First-principles data

Task: estimate the DFT-r2SCAN result for Y6NiS4 (space group Cmcm).
Answer: nearest neighbours (Y–S) 2.74 Å and nearest neighbours (Y–Ni) 2.78 Å

Q: What does DFT-r2SCAN give for monoclinic Y7ScO12 (space group C2/c)?
A: The nearest neighbours (Sc–O) is 2.15 Å and the nearest neighbours (Y–O) is 2.23 Å.

Task: estimate the DFT-r2SCAN result for tetragonal Y5Ru2Au (space group I4/mcm).
Answer: nearest neighbours (Y–Ru) 2.81 Å and nearest neighbours (Y–Au) 3.22 Å

Task: estimate the DFT-r2SCAN result for hexagonal Hf3Co2In3 (space group P-62m).
Answer: nearest neighbours (Hf–Co) 2.71 Å and nearest neighbours (Co–In) 2.85 Å

Task: estimate the r2SCAN+rVV10 result for orthorhombic C5H9GdN2O8 (space group C2221).
Answer: nearest neighbours (N–H) 1.02 Å, nearest neighbours (H–C) 1.09 Å, nearest neighbours (C–O) 1.25 Å and nearest neighbours (Gd–O) 2.31 Å

Task: estimate the DFT-r2SCAN result for orthorhombic Ca3RhPd (space group Fmmm).
Answer: nearest neighbours (Pd–Pd) 2.63 Å and nearest neighbours (Ca–Rh) 2.86 Å

Q: What does r2SCAN+rVV10 give for triclinic C14H14Cl2N2O4 (space group P-1)?
A: The nearest neighbours (H–N) is 1.02 Å, the nearest neighbours (C–H) is 1.08 Å, the nearest neighbours (C–O) is 1.21 Å, the nearest neighbours (C–C) is 1.39 Å and the nearest neighbours (C–Cl) is 1.77 Å.

Q: What does DFT-r2SCAN give for tetragonal HgCd(SeCN)4 (space group I-4)?
A: The nearest neighbours (C–N) is 1.16 Å, the nearest neighbours (C–Se) is 1.80 Å, the nearest neighbours (Cd–N) is 2.17 Å and the nearest neighbours (Hg–Se) is 2.71 Å.

Q: What does DFT-r2SCAN give for hexagonal InTi3N2 (space group P63/mmc)?
A: The nearest neighbours (Ti–N) is 2.06 Å and the nearest neighbours (In–Ti) is 2.98 Å.

Task: estimate the r2SCAN+rVV10 result for rhombohedral ZnInAsTe (space group R3m).
Answer: nearest neighbours (Zn–As) 2.42 Å, nearest neighbours (In–As) 2.62 Å and nearest neighbours (Zn–Te) 2.65 Å

Q: What does r2SCAN+rVV10 give for monoclinic C14H20Br2O2 (space group P21/c)?
A: The nearest neighbours (C–H) is 1.08 Å, the nearest neighbours (C–O) is 1.35 Å, the nearest neighbours (C–C) is 1.39 Å and the nearest neighbours (C–Br) is 1.89 Å.

Q: What does r2SCAN+U give for CaV4O10 (space group Pmm2)?
A: The nearest neighbours (V–O) is 1.57 Å and the nearest neighbours (Ca–O) is 2.33 Å.

Q: What does r2SCAN+rVV10 give for monoclinic K3HoBr6 (space group P21/c)?
A: The nearest neighbours (Ho–Br) is 2.77 Å and the nearest neighbours (K–Br) is 3.17 Å.

Q: What does DFT-r2SCAN give for tetragonal FrK2PdF5 (space group P4/mbm)?
A: The nearest neighbours (Pd–F) is 1.96 Å, the nearest neighbours (K–F) is 2.64 Å and the nearest neighbours (Fr–F) is 3.11 Å.

Q: What does r2SCAN+rVV10 give for triclinic C13H9ClN2O4 (space group P-1)?
A: The nearest neighbours (H–N) is 1.03 Å, the nearest neighbours (C–H) is 1.08 Å, the nearest neighbours (C–O) is 1.21 Å, the nearest neighbours (C–N) is 1.34 Å, the nearest neighbours (C–C) is 1.37 Å and the nearest neighbours (C–Cl) is 1.74 Å.

Task: estimate the r2SCAN+rVV10 result for Rb2HgPdCl6 (space group I4/mmm).
Answer: nearest neighbours (Pd–Cl) 2.32 Å, nearest neighbours (Hg–Cl) 2.37 Å and nearest neighbours (Rb–Cl) 3.66 Å

Task: estimate the DFT-r2SCAN result for cubic Ba4CePu3O12 (space group Im-3m).
Answer: nearest neighbours (Pu–O) 2.18 Å, nearest neighbours (Ce–O) 2.22 Å and nearest neighbours (Ba–O) 3.11 Å

Task: estimate the DFT-r2SCAN result for tetragonal Na4UO5 (space group I4/m).
Answer: nearest neighbours (U–O) 2.02 Å and nearest neighbours (Na–O) 2.33 Å

Q: What does DFT-r2SCAN give for Sc8NiIn3 (space group P63mc)?
A: The nearest neighbours (Sc–Ni) is 2.51 Å and the nearest neighbours (Sc–In) is 2.91 Å.

Q: What does DFT-r2SCAN give for hexagonal Y3AlVS7 (space group P63)?
A: The nearest neighbours (Al–S) is 2.23 Å, the nearest neighbours (V–S) is 2.50 Å and the nearest neighbours (Y–S) is 2.75 Å.

Task: estimate the r2SCAN+U+rVV10 result for triclinic CoC2O4·4H2O (space group P-1).
Answer: nearest neighbours (H–O) 0.97 Å, nearest neighbours (C–O) 1.25 Å and nearest neighbours (Co–O) 2.02 Å

Q: What does DFT-r2SCAN give for cubic Pd7Pt (space group Fm-3m)?
A: The nearest neighbours (Pd–Pd) is 2.77 Å and the nearest neighbours (Pd–Pt) is 2.77 Å.

Task: estimate the r2SCAN+rVV10 result for tetragonal Sn5AsTe4 (space group I4).
Answer: nearest neighbours (Sn–As) 2.79 Å and nearest neighbours (Sn–Te) 3.05 Å

Task: estimate the DFT-r2SCAN result for monoclinic La3Ni2Zn2 (space group C2/m).
Answer: nearest neighbours (Ni–Ni) 2.51 Å, nearest neighbours (Ni–Zn) 2.56 Å and nearest neighbours (La–Ni) 2.80 Å